| Compound | Space group | Theory | Unit cell volume [Å³] | Number of atoms in the cell |
|---|---|---|---|---|
| CuGeP2 | #122 | LDA | 288.1 | 16 |